| compound | space group | system | functional | remark | result |
|---|---|---|---|---|---|
| orthorhombic SiSe2 | Ibam | neutral Se vacancy, Se-rich | r2SCAN+rVV10 | - | E_f 2.2 eV |
| ordered SiTe0.5Se1.5 | Cm, #8 | (20-1) surface plane, Se termination above Se and 2 Si, from the bulk band edges | HSE06 | - | surface ionization potential 6.1 eV |
| Ti3W(PO4)6 | R3, #146 | antisite Ti on the W sublattice (TiW) | HSE06 | further charges may be stable | (+/2−) defect level above the top of the valence band 0.94 eV; (+/2−) defect level below the bottom of the conduction band 2.99 eV |
| barium yttrium oxide (BaY2O4) | Fd-3m, #227 | - | HSE06 | - | C44 51.34 GPa; ν_VRH 0.352; polycrystalline longitudinal sound velocity 5.611 km s⁻¹; polycrystalline transverse sound velocity 2.682 km s⁻¹; θ_D from elastic constants 345.9 K |
| Co13Ni16 | I-43m, #217 | - | r²SCAN | - | cell volume per atom 11 Å³ per atom |
| PbSeCl | C2/m, #12 | - | r2SCAN+rVV10 | - | calculated smallest valence-to-conduction band separation at the same k-point 1.32 eV; calculated E_gap with SO coupling 1.05 eV |
| Rb2Hg3Sn2S8 | P21/c, #14 | - | r2SCAN+rVV10 shifted to the HSE06 gap | - | long-wavelength limit of the optical refractive index n_∞ 2.24; electronic contribution to the dielectric constant 5.00; RI at 589 nm 2.37; zero-frequency electronic birefringence Δn(0) 0.111; optical anisotropy Δn (589 nm) 0.112; direct optical absorption onset E_onset at 1 μm⁻¹ 2.81 eV |
| CsVMoF6 | Imma, #74 | - | HSE06 | - | calculated bandgap 2.0 eV |
| bismuth titanium niobate (Bi3TiNbO9) | I4mm, #107 | - | r²SCAN | - | shortest Ti–O bond length 1.77 Å; shortest Nb–O bond length 1.89 Å; shortest Bi–O bond length 2.29 Å |
| K3TiF8 | Cmcm, #63 | - | r²SCAN | - | electron DOS effective mass 14 m0; effective density of states in the conduction band at 300 K 1.4e+21 cm⁻³; spacing of the two lowest conduction bands in the spin channel of the CBM 0.00 eV; spin splitting between the conduction band edges 2.52 eV; valence-band hole effective mass 14 m0; hole density-of-states effective mass 9.3 m0 |
| ScPd8Cu2 | C2/m, #12 | - | r²SCAN | - | reflectivity for light of wavelength 450 nm 58 %; reflectivity for light of wavelength 550 nm 62 %; reflectivity for light of wavelength 633 nm 64 %; reflectivity for light of wavelength 650 nm 64 % |
| LaCu4Ga8 | I4/mmm, #139 | - | r²SCAN | - | real part of the dielectric function at 633 nm -18; imaginary permittivity ε″ at 633 nm 34 |
| L12 CuAu3(110) deposited on cubic magnesium aluminate (110) | - | - | r2SCAN+rVV10 with HSE06 band edges | this method failed a lab check: a barrier's change between two metals on one substrate | Schottky barrier to the conduction band 3.76 eV; Schottky barrier to the valence band 3.51 eV |
| H4MnO2Cl2 | C2/m, #12 | +3% uniaxial strain along [001], other dimensions held | mBJ | not the ground state | total magnetic moment per atom 0.6 μB/atom |
| Ba2In4Sn3Ge | P-4m2 | - | r²SCAN | - | Ba 5d projected DOS at the Fermi level (states/eV per Ba atom) 0.25; In 5s projected DOS at the Fermi level (states/eV per In atom) 0.096; In 5p projected DOS at the Fermi level (states/eV per In atom) 0.22; Sn 5s projected DOS at the Fermi level (states/eV per Sn atom) 0.047; Sn 5p projected DOS at the Fermi level (states/eV per Sn atom) 0.24; Ge 4s projected DOS at the Fermi level (states/eV per Ge atom) 0.052 |
| barium lanthanum indate (BaLaInO4) | Pca21, #29 | - | r²SCAN | - | energy spacing of the two uppermost valence bands 0.00 eV |
| Fe19Si12O48 | P-1, #2 | - | r2SCAN+U+rVV10 | - | total magnetic moment per atom 0.0 μB/atom |
| Sr2Ga2O5 | Pbca | at 600 K | r²SCAN | - | 50% thermal conductivity accumulation frequency 41 cm^-1; 90% thermal conductivity accumulation frequency 139 cm^-1 |
| Cu2ZnSnS2Te2 | Fmm2 | at 4 GPa | PET-OMat-S (machine-learned potential) | - | min. optical phonon freq. at Γ (imag. as negative) 45.02 cm^-1 |
| MgNi6Al3 | P21/m, #11 | - | r²SCAN | - | average QTAIM charge of Mg 1.58 e; average QTAIM charge of Ni -1.23 e; average QTAIM charge of Al 1.94 e |
| amorphous Al2O3–B2O3 (78 mol% Al2O3, 22 mol% B2O3) | - | - | r2SCAN with HSE06's shift | a learned potential made the glass | calculated Tauc gap 6.010 eV; refractive index at a wavelength of 633 nm 1.642 |
| CaC6 | P63/mmc, #194 | - | r²SCAN | - | shear modulus 110 GPa; elastic modulus 271 GPa |
| Sr12InGa6 | Im-3 | - | r²SCAN | - | cell volume per atom 37 Å³ per atom |
| MgGa2V3O8 | C2/m, #12 | - | HSE06 | - | magnitude of the largest V magnetic moment within atomic spheres 1.84 Bohr magnetons |